{"formula": "stibioclaudetite (SbAsO3)", "case": "Te replacing Sb, at the defect's most favorable μ limit", "xc": "r2SCAN+rVV10 with HSE06 band edges", "defect formation enthalpy with the Fermi energy at midgap [eV]": 1.28}
{"formula": "orthorhombic MgSn2O5", "sg": "Cmcm", "case": "N replacing O, 8f (0, 0.31, 0.06), growth conditions giving the lowest defect formation energy", "xc": "r2SCAN with HSE06 band edges", "defect formation enthalpy with the Fermi energy at midgap [eV]": 3.05}
{"formula": "triclinic AgZn3GaS5", "sg": "P1", "case": "Ga-on-Zn antisite, 1a (0.5, 0.34, 1.0), allowed μ_i giving the lowest defect ΔH_f", "xc": "r2SCAN with HSE06 band edges", "remark": "further charges may be stable", "defect formation enthalpy with the Fermi energy at midgap [eV]": 0.14}
{"formula": "RbAgSe4", "sg": "P212121", "case": "Sb on Se's site, site 4a at 0.14 0.36 0.82, in the growth that favours it most", "xc": "r2SCAN+rVV10 with HSE06 band edges", "defect formation enthalpy with the Fermi energy at midgap [eV]": 1.24}
{"formula": "tetragonal MgCdGe2As4", "sg": "I-4", "case": "O replacing As, at the defect's most favorable μ limit", "xc": "r2SCAN+rVV10 with HSE06 band edges", "defect formation enthalpy with the Fermi energy at midgap [eV]": 3.18}
{"formula": "monoclinic HgZn2Te3", "sg": "Cc", "case": "Te-on-Zn antisite, 4a (0.0, 0.42, 0.0), allowed μ_i giving the lowest defect ΔH_f", "xc": "r2SCAN+rVV10 with HSE06 band edges", "defect formation enthalpy with the Fermi energy at midgap [eV]": 1.86}
{"formula": "Ge", "case": "substitutional Br impurity, at the defect's most favorable μ limit", "xc": "r2SCAN with HSE06 band edges", "remark": "further charges may be stable", "defect formation enthalpy with the Fermi energy at midgap [eV]": 3.81}
{"formula": "InAlSb2", "sg": "I-42d", "case": "Mg on In's site, in the growth that favours it most", "xc": "r2SCAN+rVV10 with HSE06 band edges", "defect formation enthalpy with the Fermi energy at midgap [eV]": 0.12}
{"formula": "Cd4SeS3", "sg": "R3m", "case": "In on Cd's site, site 3a at 0 0 0, in the growth that favours it most", "xc": "r2SCAN+rVV10 with HSE06 band edges", "defect formation enthalpy with the Fermi energy at midgap [eV]": -0.52}
{"formula": "trigonal InGeS3", "sg": "P-31m", "case": "H interstitial defect, at the defect's most favorable μ limit", "xc": "r2SCAN+rVV10 with HSE06 band edges", "defect formation enthalpy with the Fermi energy at midgap [eV]": 0.91}
{"formula": "tetragonal BeGeAs2", "sg": "I-42d", "case": "Li replacing Be, at the defect's most favorable μ limit", "xc": "r2SCAN with HSE06 band edges", "defect formation enthalpy with the Fermi energy at midgap [eV]": 0.61}
{"formula": "Cu2CdGeTe2Se2", "sg": "C2", "case": "Cd vacancy, in the growth that favours it most", "xc": "r2SCAN+rVV10 with HSE06 band edges", "defect formation enthalpy with the Fermi energy at midgap [eV]": 0.79}
{"formula": "monoclinic Bi2(SeO3)3", "sg": "P21/c", "case": "S replacing O, Wyck. 4e, frac. coords 0.06 0.05 0.43, defect's lowest-energy growth limit", "xc": "r2SCAN with HSE06 band edges", "remark": "further charges may be stable", "defect formation enthalpy with the Fermi energy at midgap [eV]": 3.23}
{"formula": "MgO", "case": "Mn replacing Mg, at the defect's most favorable μ limit", "xc": "r2SCAN with HSE06 band edges", "defect formation enthalpy with the Fermi energy at midgap [eV]": 0.20}
{"formula": "AuGeAs", "sg": "C2", "case": "S on As's site, in the growth that favours it most", "xc": "r2SCAN with HSE06 band edges", "defect formation enthalpy with the Fermi energy at midgap [eV]": 0.51}
{"formula": "Cu2ZnSiSe4", "sg": "Pmn21", "case": "Cu vacancy, in the growth that favours it most", "xc": "r2SCAN with HSE06 band edges", "defect formation enthalpy with the Fermi energy at midgap [eV]": -0.05}
{"formula": "monoclinic BaV2TeO8", "sg": "P21/c", "case": "vacancy on the O sublattice, Wyck. 4e, frac. coords 0.37 0.54 0.95, defect's lowest-energy growth limit", "xc": "r2SCAN with HSE06 band edges", "remark": "further charges may be stable", "defect formation enthalpy with the Fermi energy at midgap [eV]": 0.94}
{"formula": "anticotunnite Li2O", "case": "N replacing O, at the defect's most favorable μ limit", "xc": "r2SCAN with HSE06 band edges", "defect formation enthalpy with the Fermi energy at midgap [eV]": 0.36}